First-principles data

r2SCAN + SOC gives electrons in Tl2SiS3 in P-1 a Seebeck coefficient at 600 K and a carrier concentration of 1e+18 cm⁻³ of -669 μV/K, a Seebeck coefficient at 600 K and a carrier concentration of 1e+19 cm⁻³ of -471 μV/K, a Seebeck coefficient at 600 K and a carrier concentration of 1e+20 cm⁻³ of -275 μV/K and a Seebeck coefficient at 600 K and a carrier concentration of 1e+21 cm⁻³ of -93 μV/K.

r2SCAN gives ordered Mg$_{0.6}$Zn$_{0.4}$Te in No. 119 (in the Cd$_{3}$Zn$_{2}$Te$_{5}$ lattice) a computed energy gap of 2.14 eV.

r2SCAN gives ordered Ba$_{0.8}$Ca$_{0.2}$Mg in No. 123 (remark: metallic, and in good metals electrons carry most of the heat) a ratio of bulk modulus to shear modulus of 1.51, a longitudinal wave velocity of 3.37 km s⁻¹, a transverse wave speed c$_{T}$ of 2.00 km s⁻¹, a mean sound velocity v$_{m}$ of 2.21 km s⁻¹, a Θ$_{D}$ of 193 K and a minimum lattice thermal conductivity of 0.35 W/mK.

HSE06 gives C$_{15}$H$_{10}$Br$_{2}$O in No. 2 a computed energy gap of 4.76 eV.

r2SCAN+rVV10 gives PNH$_{3}$F$_{5}$ in No. 14 a number of electrons in occupied 3p states per P atom of 0.9, a phosphorus 3p band centre (filled states only, valence band top at zero) of -5.16 eV, a number of electrons in occupied 2p states per N atom of 4.2, a nitrogen 2p band centre (filled states only, valence band top at zero) of -4.07 eV, a number of electrons in occupied 1s states per H atom of 0.4 and a hydrogen 1s band centre (filled states only, valence band top at zero) of -4.74 eV.

r2SCAN gives CuCd$_{2}$F$_{8}$ in No. 12 an energy above hull (E$_{hull}$) of 37 meV/atom, an E$_{coh}$ of 3.12 eV per atom and a mass density of 5.38 g/cm³.

r2SCAN+rVV10 gives Gd(NO$_{3}$)(OH)$_{2}$(001) in No. 4 (outermost layer O (out of NO$_{2}$), subsurface NO (out of NO$_{2}$) and O, from the bulk band edges) a surface ionisation energy of 8.96 eV.

r2SCAN gives Na$_{2}$TlNpS$_{4}$ in No. 10 an average QTAIM atomic volume of Na of 9.9 Å³, an average QTAIM atomic volume of Tl of 27.0 Å³, an average QTAIM atomic volume of Np of 18.9 Å³ and an average QTAIM atomic volume of S of 32.3 Å³.

LDA gives ZrTaNb$_{2}$N$_{4}$ in No. 99 an average DOS within approximately ±0.2 eV of the Fermi level of 0.427 states/eV per atom.

PBEsol predicts that Ti$_{5}$Rh$_{4}$Al in No. 123 (in the Ti$_{5}$Mo$_{4}$Al lattice) has an average DOS within approximately ±0.2 eV of the Fermi level of 1.356 states/eV per atom.

r2SCAN+rVV10 gives BaCaPdZn in No. 160 a bulk elastic modulus of 26 GPa.

r2SCAN gives TiTaMoRh in No. 216 a density of states at the Fermi level of 0.36 per eV per atom.

r2SCAN predicts that FeON in I4/mmm has a VB1–VB2 splitting in the spin channel of the VBM of 0.28 eV.

mBEEF predicts that WAg$_{2}$Ni$_{2}$ in No. 12 (under biaxial strain of -3% in the (001) plane, other dimensions fixed) has a computed energy gap of 0.00 eV.

r2SCAN gives CaRuGe3 in I4mm a ρλ figure of merit along the worst transport axis of 17.5 ×10⁻¹⁶ Ω m².

r2SCAN+rVV10 gives BiCu2Se3 in C2/m a density of states at the Fermi level of 0.68 per eV per atom.